Computed values

Task: estimate the PET-OMat-S (machine-learned potential) result for orthorhombic TaIrO4 (Pmmm).
Answer: cell volume 138.5 Å³, number of formula units Z 2 and volume per atom 11.54 Å³

Q: What does SevenNet-0 (machine-learned potential) give for tetragonal LaPd2Ge2 (I4/mmm)?
A: The cell volume is 198.6 Å³ and the number of atoms in the cell is 10.

Task: estimate the DFT (PBEsol) result for cubic SnPo (F-43m).
Answer: cell volume (8 atoms) 372.1 Å³

Q: What does DFT (r2SCAN) give for tetragonal U2Ni2In (P4/mbm)?
A: The cell volume is 197.1 Å³ and the number of formula units Z is 2.

Q: What does r2SCAN+rVV10 give for 1T-silicon ditelluride (P-3m1)?
A: The cell volume is 83.86 Å³, the number of formula units Z is 1 and the volume per atom is 27.95 Å³.

Q: What does r2SCAN+rVV10 give for triclinic Ti3W2O11Cl2 (P1)?
A: The cell volume (18 atoms) is 257.2 Å³ and the volume per atom is 14.29 Å³.

Task: estimate the r2SCAN+D3(BJ) result for hexagonal CsRbLa2O4 (P-6m2).
Answer: cell volume 161.5 Å³ and number of atoms in the cell 8

Q: What does PBEsol0 give for Al8P3As4Sb (Pm)?
A: The cell volume is 356.9 Å³, the number of formula units Z is 1 and the volume per atom is 22.30 Å³.

Task: estimate the DFT (PBEsol) result for Ti2Co2GeSi (P-6).
Answer: cell volume 232.5 Å³ and number of formula units Z 3

Q: What does r2SCAN+D3(BJ) give for trigonal Sn3S4Te2 (P3m1)?
A: The cell volume (Z = 1) is 234.0 Å³ and the volume per atom is 26.00 Å³.

Task: estimate the DFT (PBEsol) result for cubic NbCu2Al (Fm-3m).
Answer: cell volume (Z = 4) 220.5 Å³

Q: What does DFT (r2SCAN) give for orthorhombic KInAt4 (Pnna)?
A: The cell volume (24 atoms) is 1179 Å³.

Task: estimate the DFT (PBEsol) result for trigonal GaAlN2 (P3m1).
Answer: cell volume (12 atoms) 131.0 Å³ and volume per atom 10.92 Å³

Task: estimate the DFT (r2SCAN) result for CaRuSi (P4/nmm).
Answer: cell volume (Z = 2) 120.1 Å³

Task: estimate the DFT (PBEsol) result for monoclinic Al2TaNbO8 (P2).
Answer: cell volume (12 atoms) 119.8 Å³

Task: estimate the DFT (LDA) result for tetragonal LaFe2Ge2 (I4/mmm).
Answer: cell volume 162.7 Å³, number of atoms in the cell 10 and volume per atom 16.27 Å³